Calculated properties

Calculations on cubic SrO(100) with a cubic FeNi₃(100) overlayer with r2SCAN+rVV10 yield a shortest nearest-neighbour distance across the interface of 2.11 Å and an interface dipole Δ of 3.69 eV.
With DFT (r2SCAN), we obtain for the 99Ru Mössbauer spectrum of Sc4RuPt3 in P4/mmm a δ(Ru) relative to metallic Ru of -0.12 mm/s, an electric quadrupole interaction parameter eQV_zz for ruthenium of 0.37 mm/s, a principal component of the electric field gradient at the ruthenium site of 4.77 ×10²¹ V/m² and a Ru quadrupolar asymmetry parameter η_Q of 0.00.